Calculated properties

Within PBEsol+DMFT, PdAuCuIn (P-1) is found to have an electronic specific heat coefficient of 3.416 mJ/(mol K²).
Ir2RhCo3 (P3m1) was studied in PBEsol+DMFT, where its electronic specific heat coefficient equals 65.76 mJ/(mol K²).
Within PBEsol+DMFT, Nb3CrC4 (Pm-3m) is found to have an electronic specific heat coefficient of 28.896 mJ/(mol K²).
NbCo4Al3 (I4/mmm) (+2% biaxial strain in the (001) plane) was studied in PBEsol+DMFT, where its electronic specific heat coefficient equals 37.400 mJ/(mol K²).
Within PBEsol+DMFT, Zr3NiO (Cmcm) (+0.75% biaxial strain in the (010) plane) is found to have an electronic specific heat coefficient of 8.925 mJ/(mol K²).
CsCl-type RuSi (Pm-3m) (+3.38% shear strain between [110] and [001]) was studied in PBEsol+DMFT, where its electronic specific heat coefficient equals 0.480 mJ/(mol K²).
Hf5NbAu2 (P-4m2) was studied in PBEsol+DMFT, where its electronic specific heat coefficient equals 16.800 mJ/(mol K²).
Within PBEsol+DMFT, ZrNbO4 (I-4m2) is found to have an electronic specific heat coefficient of 31.152 mJ/(mol K²).
Within PBEsol+DMFT, a (110)-oriented Co2CuAl3 surface (P4/mmm) (t_film = 4.0 Å) is found to have an electronic specific heat coefficient of 28.404 mJ/(mol K²).
Ni3InAl2 (P4/mmm) was studied in PBEsol+DMFT, where its electronic specific heat coefficient equals 5.394 mJ/(mol K²).
Ta2WMo2 (I4mm) was studied in PBEsol+DMFT, where its electronic specific heat coefficient equals 6.725 mJ/(mol K²).
Within PBEsol+DMFT, the (101) surface of V4SiSb2 (I4/mcm) (4.2 Å film) is found to have an electronic specific heat coefficient of 19.439 mJ/(mol K²).
Sc3Pd2Au (P4/mmm) (using the Sc3Pd2Ni cell parameters) was studied in PBEsol+DMFT, where its electronic specific heat coefficient equals 10.488 mJ/(mol K²).
Within PBEsol+DMFT, Pd2Ga3 (P6_3/mmc) (using the Pd2Sn3 cell parameters) is found to have an electronic specific heat coefficient of 4.515 mJ/(mol K²).
Within PBEsol+DMFT, Hf5Co (Cmmm) is found to have an electronic specific heat coefficient of 20.328 mJ/(mol K²).
a (110)-oriented IrRhIn2 surface (Fm-3m) (t_film = 6.8 Å) was studied in PBEsol+DMFT, where its electronic specific heat coefficient equals 5.524 mJ/(mol K²).
Within PBEsol+DMFT, Heusler TaCo2Al ((001)-plane biaxial strain: -0.5%) is found to have an electronic specific heat coefficient of 19.484 mJ/(mol K²).
Within PBEsol+DMFT, W2V2S5Te3 (Pm) ((100)-plane biaxial strain: -0.75%) is found to have an electronic specific heat coefficient of 20.39 mJ/(mol K²).
Within PBEsol+DMFT, HfPd9Sn2 (P4/mmm) is found to have an electronic specific heat coefficient of 5.38 mJ/(mol K²).
Within PBEsol+DMFT, Fe7Mn3 (P3m1) (remark: doubtful: the result may owe much to the strain of another method's geometry) is found to have an electronic specific heat coefficient of 43.85 mJ/(mol K²).
Within PBEsol+DMFT, Ta3Ir4Co (P4/mmm) is found to have an electronic specific heat coefficient of 39.200 mJ/(mol K²).
A (111) slab of TaRh3 (about 11 Å thick, with cobalt in place of the outermost rhodium) was studied in PBEsol+DMFT, where its electronic specific heat coefficient equals 23.352 mJ/(mol K²).
HfRuIrSi2 (I-4m2) was studied in PBEsol+DMFT, where its electronic specific heat coefficient equals 4.180 mJ/(mol K²).
Mo2Fe3Co (P6_3/mmc) was studied in PBEsol+DMFT, where its electronic specific heat coefficient equals 54.726 mJ/(mol K²).
Within PBEsol+DMFT, hcp elemental iron (Fe) is found to have an electronic specific heat coefficient of 4.285 mJ/(mol K²). As measured, Fe (phase not stated) has a Sommerfeld coefficient of 5 mJ/(mol K²) (1 to 20 K).
Within PBEsol+DMFT, Mn3Co (P63/mmc) (at 2 GPa) is found to have an electronic specific heat coefficient of 19.704 mJ/(mol K²).
Within PBEsol+DMFT, a (11-20)-oriented Co4PtNi surface (P6/mmm) (t_film = 6.0 Å) is found to have an electronic specific heat coefficient of 248.64 mJ/(mol K²).
TiVCo2Bi2 (P-4m2) was studied in PBEsol+DMFT, where its electronic specific heat coefficient equals 62.76 mJ/(mol K²).
FeBi2O6 (Pnnm) (at 20 GPa) was studied in PBEsol+DMFT, where its electronic specific heat coefficient equals 14.679 mJ/(mol K²).
Within PBEsol+DMFT, a (001)-oriented Nb2Co7 surface (C2/m) (t_film = 5.8 Å) is found to have an electronic specific heat coefficient of 114.48 mJ/(mol K²).
Within PBEsol+DMFT, BaNi3 (R-3m) is found to have an electronic specific heat coefficient of 17.156 mJ/(mol K²).
Cd4Cu2S5O (C2/m) (pressurized to 5 GPa) was studied in PBEsol+DMFT, where its electronic specific heat coefficient equals 2.10 mJ/(mol K²).